Calculated properties

[r2SCAN meta-GGA] AlCe2Ge6 in C2/m, #12, (001)-oriented surface (remark: on (001), nearest to Ge): activation barrier E_a for dissociative adsorption of H2(g) calculated with the r2SCAN functional = 0.691 eV, DFT-r2SCAN transition-state energy for bond cleavage in H2 = 0.69 eV